DFT results

Crystal	Symmetry	Method	Result
monoclinic Li2Ag2MgCl6	#12	r²SCAN	shortest Mg–Cl bond length 2.49 Å; shortest Li–Cl bond length 2.54 Å; shortest Ag–Cl bond length 2.71 Å
orthorhombic BaSrAu4	#71	r²SCAN	plasma frequency ωp 4.28 eV; r.m.s. Fermi speed 8.23 ×10⁵ m/s; bulk resistivity × electron mean free path 22.9 ×10⁻¹⁶ Ω m²; ωp,min 3.37 eV; largest principal value of ωp 4.73 eV; best-axis ρλ 19.4 ×10⁻¹⁶ Ω m²
Cu2InGaS4	I-4	HSE	calculated minimum direct energy gap 1.72 eV
rhombohedral Sc2FeRu3	#166	r²SCAN	V/N 15.8 A^3/atom
LaIrIn2Te	P4/mmm	r2SCAN+rVV10	η of the EFG at La 0.00; main component Vzz of the EFG tensor at In -52.0 ×10²¹ V/m²; η of the EFG at In 0.02
tetragonal MnNi2Cu	#139	r²SCAN	net spin moment 1.13 μB/atom
monoclinic KCoMoCl6	#5	r2SCAN+U+rVV10	calculated minimum direct energy gap 2.88 eV
rhombohedral InNbO3	#148	r²SCAN	wavenumber ν̃ of the most intense IR line 536 cm^-1; IIR of the strongest band 2253 km/mol; sum of IR intensities 6396 km/mol; frequency of the highest polar LO mode 770 cm^-1